Computed values

Within r²SCAN+SOC, CaPdIn (P31m) is found to have a N(E) within ~0.4 eV of E_F of 0.471 states/eV per atom.

Within HSE06, the Ba_W defect in WAl₅ (P6₃22) (1/8 substitution) is found to have a N(E) within ~0.4 eV of E_F of 0.260 states/eV per atom.

The In_Al defect (8-fold site) in MoRu₅Al₄ (P4/mmm) (1/16 substitution) was studied in TM, where its N(E) within ~0.4 eV of E_F equals 0.707 states/eV per atom.

MgHfNiPd (Cmm2) was studied in HSE06, where its N(E) within ~0.4 eV of E_F equals 0.450 states/eV per atom and its MgHfPd₂–MgHfNi₂ mixing energy (P4/mmm endmembers as reference) equals 11.66 meV atom⁻¹.

Within r²SCAN+rVV10, a neutral Bi vacancy in Hf3Zr3GaBi2 (P-62m) (27-atom cell) is found to have a N(E) within ~0.4 eV of E_F of 0.590 states/eV per atom.

LuTaN₂ (P6₃/mmc) was studied in r²SCAN+rVV10, where its N(E) within ~0.4 eV of E_F equals 0.023 states/eV per atom.

Sn4S2OSe3Te2 (Pm) (+0.8% biaxial strain in the (001) plane) was studied in r²SCAN+rVV10, where its N(E) within ~0.4 eV of E_F equals 0.201 states/eV per atom, its E(ε) − E(0) equals 0.999 meV atom⁻¹ and its mean in-plane stress (negative in compression) equals 0.883 GPa.

LaScZn₂ (P4/mmm) was studied in HSE06, where its N(E) within ~0.4 eV of E_F equals 0.726 states/eV per atom.